SevenNet-0 (machine-learned potential) gives Ca7La (P-6m2) a unit cell volume (Z = 1) of 333.0 Å³ and a volume per atom of 41.62 Å³.
DFT-HSE06 gives monoclinic Fe3La2Si6Y (C2/m) a volume of the unit cell (Z = 2) of 412.8 Å³ and a volume per atom of 17.20 Å³.